Calculated properties

| crystal | symmetry | case | theory | energy relative to the unstrained cell [meV/atom] | mean in-plane stress, positive in tension [GPa] |
|---|---|---|---|---|---|
| SnGe | F4̄3m | -2.25% biaxial strain in the (110) plane, other dimensions held | PET-MAD-S 1.6 (machine-learned potential) | 11.07 | -2.829 |
| InGa3P3Sb | P3m1 | +1.6% biaxial strain in the (11-20) plane, other dimensions held | r²SCAN+D3(BJ)-ATM+SOC | 6.384 | 2.632 |